First-principles data

GeSb2Se4 (#160); r²SCAN+rVV10; conduction-band effective mass 0.41 mₑ
scandium bismuth indium oxide (ScBi2InO6) (#146); r²SCAN; conduction-band effective mass 0.70 mₑ
magnesium cobalt oxide (Mg2Co3O8) (#2); r²SCAN+U; conduction-band effective mass 9.20 mₑ
beryllium zinc sulfide (BeZn3S4) (#115); TASK; conduction-band effective mass 0.38 mₑ